Simulation summary

At the r2SCAN level, cubic ScAuZnGa [F-43m, no. 216] shows a mean Bader atomic volume of scandium of 10.8 Å3, a mean Bader atomic volume of gold of 24.2 Å3, a mean Bader atomic volume of zinc of 14.2 Å3 and a mean Bader atomic volume of gallium of 18.8 Å3.

According to r2SCAN+rVV10, P-3m1 Rb2PtC2(10-10) on Fm-3m LiCl(100) has an interface separation energy of 0.165 J/m^2, a shortest film–substrate distance of 3.28 Å and an interface dipole potential step ΔV of -0.486 eV.

According to PBEsol, cubic Ba2IrPtSe6 [Fm-3m, no. 225] has a volume of 25 Å^3/atom.

According to rVV10, triclinic C3H6N8 [P-1, no. 2] (under 1 GPa pressure) (remark: without LO-TO splitting) has a highest Γ-point phonon frequency of 3378 1/cm.

According to r2SCAN, Al(N3)3 [R-3m] has an enthalpy of formation of 0.3 eV per atom.

At the r2SCAN level, monoclinic YRhAl11 [C2/m, no. 12] shows a 44 component of the elastic stiffness tensor in Voigt notation of 45.3 GPa, a 55 component of the elastic stiffness tensor in Voigt notation of 44.6 GPa, a 66 component of the elastic stiffness tensor in Voigt notation of 47.2 GPa, a 15 component of the elastic stiffness tensor in Voigt notation of -0.8 GPa, a 25 component of the elastic stiffness tensor in Voigt notation of -12.8 GPa and a 35 component of the elastic stiffness tensor in Voigt notation of 6.0 GPa.

According to r2SCAN+rVV10, orthorhombic La5P4Te [Immm, no. 71] has a N(EF) with SOC of 0.23 per eV per atom.

At the r2SCAN+rVV10 level, triclinic C10H10O7 [P-1, no. 2] shows a DOS effective mass md* of the conduction band of 5.3 mₑ, a Nc at 300 K of 3.1e+20 cm⁻³, an energy separation between the two lowest conduction bands of 0.07 eV, a hole effective mass of 16 mₑ, a density of states effective mass of holes of 13 mₑ and a Nv at 300 K of 1.2e+21 cm⁻³.

At the r2SCAN+SOC level, BaGeO3 [P-62m] shows a spin-splitting energy ΔE (VB) of 0.00 meV and an energy separation of the spin-split conduction bands of 0.00 meV.

At the r2SCAN level, Sc substituting for Zr (Sc(Zr)) in tetragonal Zr2Co [I4/mcm, no. 140] (1 out of 16) shows an a-axis lattice constant of 6.291 Å, a c of 5.577 Å, a mean dopant–neighbour distance over the 15 closest atoms of 3.170 Å and a volumetric strain based on volume per atom of 0.065 %.

According to PET-OMat-S (machine-learned potential), tetragonal Fe7Ga [I4/mmm, no. 139] has a VRH shear modulus G of 64.18 GPa, an E_Hill of 165.4 GPa, a second-order elastic constant C11 of 246.3 GPa, a second-order elastic constant C12 of 33.41 GPa, a second-order elastic constant C13 of 112.8 GPa and a second-order elastic constant C33 of 161.3 GPa.

At the r2SCAN level, monoclinic Na2AgPdO4 [P2/m, no. 10] shows an E_hull of 40 meV atom⁻¹, a cohesive energy of 3.50 eV per atom and a ρ of 5.60 g/cc.

According to r2SCAN, monoclinic NpZrN2Te [P2_1/m, no. 11] has an E_hull of 0.0 meV atom⁻¹, a cohesive energy of 6.04 eV per atom, a ρ of 8.16 g/cc and a ΔEf with SOC of -1.656 eV per atom.

According to an optimally tuned hybrid, CaV2O6 [C2/m] (on the r2SCAN structure) has a calculated minimum direct band gap of 5.25 eV.

According to r2SCAN+rVV10, hexagonal NaSrAs [P-62m, no. 189] (remark: without LO-TO splitting) has a highest Γ-point phonon frequency of 220 1/cm.

According to r2SCAN, tetragonal MgIr4Al3 [P4/mmm, no. 123] has a real part of the dielectric function at 633 nm of 2.1 and an optical dielectric constant (imaginary part, 633 nm) of 15.